Computed values

* ScTlPo2 (R-3m): r²SCAN+rVV10 energy above hull 0.0 meV/atom, cohesive energy 3.69 eV/atom, states at Fermi level 0.016 per eV per atom, unenhanced Sommerfeld coefficient 0.16 mJ/(mol K²), density 8.33 g/cm³, formation energy with spin-orbit coupling -0.707 eV/atom
* VSn3S4Te4 (C2): PBEsol+DMFT electronic heat capacity coefficient γ 36.22 mJ/(mol K²)
* Mg3Nb2O8 (C2/m): r²SCAN isochoric heat capacity (50 K) 22 J/(mol K), isochoric heat capacity (100 K) 83 J/(mol K), isochoric heat capacity (200 K) 185 J/(mol K), isochoric heat capacity (298 K) 238 J/(mol K), isochoric heat capacity (600 K) 296 J/(mol K), isochoric heat capacity (1000 K) 313 J/(mol K)
* TiFe2Pd6 (Fmmm): r²SCAN energy above hull 65 meV/atom, cohesive energy 4.60 eV/atom, states at Fermi level 0.50 per eV per atom, unenhanced Sommerfeld coefficient 10.53 mJ/(mol K²), density 10.06 g/cm³
* Ca2Pd3Si2 (C2/m): r²SCAN energy above hull 66 meV/atom, cohesive energy 4.46 eV/atom, states at Fermi level 0.26 per eV per atom, unenhanced Sommerfeld coefficient 4.34 mJ/(mol K²), density 5.67 g/cm³
* BaPt2Zn5 (Immm): r²SCAN energy above hull 51 meV/atom, cohesive energy 3.09 eV/atom, states at Fermi level 0.45 per eV per atom, unenhanced Sommerfeld coefficient 8.56 mJ/(mol K²), density 8.48 g/cm³, formation energy with spin-orbit coupling -0.481 eV/atom
* MgHfRhZn (F-43m): r²SCAN energy above hull 81 meV/atom, cohesive energy 4.23 eV/atom, states at Fermi level 0.54 per eV per atom, unenhanced Sommerfeld coefficient 5.04 mJ/(mol K²), density 9.33 g/cm³, formation energy with spin-orbit coupling -0.480 eV/atom
* La2NiAu (Pmn21): r²SCAN energy above hull 37 meV/atom, cohesive energy 4.53 eV/atom, states at Fermi level 0.89 per eV per atom, unenhanced Sommerfeld coefficient 8.36 mJ/(mol K²), density 8.73 g/cm³, formation energy with spin-orbit coupling -0.567 eV/atom
* CuZn2In (P21/m): r²SCAN energy above hull 111 meV/atom, cohesive energy 2.28 eV/atom, states at Fermi level 0.29 per eV per atom, unenhanced Sommerfeld coefficient 2.72 mJ/(mol K²), density 7.86 g/cm³
* Sc2Co5InB2 (P4/mbm): r²SCAN energy above hull 10 meV/atom, cohesive energy 5.03 eV/atom, states at Fermi level 0.31 per eV per atom, unenhanced Sommerfeld coefficient 7.2 mJ/(mol K²), density 7.32 g/cm³
* Mn2NiCuN (P4/mmm): r²SCAN energy above hull 68 meV/atom, cohesive energy 4.25 eV/atom, states at Fermi level 0.35 per eV per atom, unenhanced Sommerfeld coefficient 4.10 mJ/(mol K²), density 7.16 g/cm³
* NiSiP (F-43m): PBEsol+DMFT electronic heat capacity coefficient γ 4.050 mJ/(mol K²)